Q: What does SevenNet-l3i5 (machine-learned potential) give for Cd5 Hg1 O6 [C2/m]?
A: The conventional cell volume is 334.8 Å³ and the number of formula units Z is 2.

Task: estimate the r²SCAN result for Ca5 Sb3 [P63/mcm].
Answer: unit cell volume (16 atoms) 495.4 Å³